Computed values

Sr$_{2}$AgF$_{6}$ (Cmce, #64) by r²SCAN -> rms displacement along one axis at 298 K (Ag) 0.097 Å, rms displacement along one axis at 298 K (Sr) 0.087 Å, rms displacement along one axis at 298 K (F) 0.120 Å
Rb$_{2}$Pb(CO$_{3}$)$_{2}$ (R$\bar{3}$m, #166) by r²SCAN -> field gradient Vzz (Rb) 4.99 ×10²¹ V/m², field gradient's asymmetry (Rb) 0.00, quadrupole coupling size (Rb) 16.1 MHz, highest NQR line (Rb) 8.06 MHz, field gradient Vzz (Pb) 5.54 ×10²¹ V/m², field gradient's asymmetry (Pb) 0.00
Cr$_{5}$B$_{2}$P (101) surface (I4/mcm, #140), P termination above Cr by r²SCAN -> work function 4.63 eV
KH$_{2}$I (Pmmn, #59) by HSE06+D3 -> volume 29.1 Å³/atom
Na$_{6}$H$_{5}$Cl (C2/m, #12) by r²SCAN -> electron mass (at 3° from the normal to the bc plane) 0.40 m_e, electron mass (at 3° from c) 0.87 m_e, electron mass (along b) 2.3 m_e
CdHfN$_{2}$ (P3m1, #156) by vdW-DF-C09 -> lowest optical phonon at the zone centre (negative if imaginary) 61.81 cm⁻¹
KMn2InCl8 (C2/m) by r2SCAN+U+rVV10 -> mean electron mass 0.75 m_e
Cs2Sc2ZrTe6 (C2/m) by r2SCAN+rVV10 -> field gradient Vzz (Cs) -10.2 ×10²¹ V/m², field gradient's asymmetry (Cs) 0.00, quadrupole coupling size (Cs) 0.843 MHz, highest NQR line (Cs) 0.181 MHz, field gradient Vzz (Sc) -0.72 ×10²¹ V/m², field gradient's asymmetry (Sc) 0.05
Ga2TeSeS (Cc) by r2SCAN+rVV10 shifted to the HSE06 gap -> refractive index at long wavelengths 2.63, electronic permittivity 6.92, refractive index at 589 nm 2.87, birefringence at long wavelengths 0.102, birefringence at 589 nm 0.100, onset of direct absorption at 1 per μm 2.41 eV
Sr$_{2}$AcPaSb$_{4}$ (P2/m, #10) by r2SCAN+rVV10 -> energy above hull 33 meV/atom, cohesive energy 4.36 eV/atom, density 6.53 g/cm³, formation energy with spin-orbit coupling -1.157 eV/atom
Ba2TiMoO6 (I4/mmm), chlorine substitutional on oxygen, site fraction 1/18 by optB88-vdW (remark: doubtful: it includes the strain energy of another functional's geometry) -> substitution energy 3.81 eV
C1 F1 K1 O3 Zn1 (P-6c2), conduction-band electrons by HSE06 + spin-orbit coupling -> highest power factor over relaxation time (300 K) 3.2 ×10¹⁰ W/(m K² s), highest power factor over relaxation time (600 K) 8.9 ×10¹⁰ W/(m K² s), highest power factor over relaxation time (900 K) 16 ×10¹⁰ W/(m K² s)
Ti$_{3}$Ni$_{3}$Pt$_{2}$ (Pmmm, #47) by r²SCAN -> mean Bader basin volume (Ti) 9.6 Å³, mean Bader basin volume (Ni) 12.9 Å³, mean Bader basin volume (Pt) 20.4 Å³
In4GeSb2S (I-42m) by PET-MAD-S 1.6 (machine-learned potential) -> energy of formation -0.24 eV/atom
Y$_{2}$Rh$_{4}$Cu$_{2}$B (I4/mmm, #139) by r²SCAN -> interband ε2 (0.5 eV) 10, interband ε2 (0.75 eV) 13, interband ε2 (1 eV) 14, interband ε2 (1.25 eV) 32, interband ε2 (1.5 eV) 31, interband ε2 (2 eV) 21
KNdPdO3 (C2/m), at 300 K by r²SCAN -> frequency below which heat is carried (50%) 53 cm-1, frequency below which heat is carried (90%) 196 cm-1
RbKSc2S4 (P-6m2), Ca substituting for Sc, 1 in 8 by rev-vdW-DF2 (remark: doubtful) -> net spin moment of the cell 0.388 μB, largest spin moment on one atom 0.035 μB
AcMnGeO5 (C2/c) by r2SCAN+U -> theoretical band gap 2.26 eV
BaAu$_{4}$ (I4/mmm, #139) by r²SCAN -> reflectance (450 nm) 40 %, reflectance (550 nm) 48 %, reflectance (633 nm) 56 %, reflectance (650 nm) 59 %
CaSnO$_{3}$/Ba$_{0.5}$Sr$_{0.5}$TiO$_{3}$, strained to Ba$_{0.5}$Sr$_{0.5}$TiO$_{3}$ (001) by a dielectric-dependent hybrid + spin-orbit coupling (remark: this method failed a lab check: barrier for electrons) -> electron barrier from the first layer into the second -0.645 eV
BAlAs$_{2}$ (Pmm2, #25), +3% (001) biaxial strain, out-of-plane dimension fixed by SCAN+rVV10 -> energy relative to the unstrained cell 21.84 meV/atom, mean in-plane stress, positive in tension 6.203 GPa
AlV$_{3}$O$_{9}$ (C2/c, #15), vanadium monovacancy, Wyckoff site 8f, x = 0.12, y = 0.1, z = 0.18 by r2SCAN with HSE06 band edges (remark: further charges may be stable) -> transition level above valence band (-2/-3) 3.63 eV, transition level below conduction band (-2/-3) 0.27 eV
Sr$_{6}$RhPt (P$\bar{3}$1c, #163) by r²SCAN -> density 4.10 g/cm³, energy above competing phases 1 meV/atom, cohesive energy 3.11 eV/atom, states at Fermi level 0.59 per eV per atom
V$_{2}$CoRh (P4/mmm, #123) by r²SCAN -> interband ε2 (0.5 eV) 54, interband ε2 (0.75 eV) 32, interband ε2 (1 eV) 33, interband ε2 (1.25 eV) 46, interband ε2 (1.5 eV) 45, interband ε2 (2 eV) 39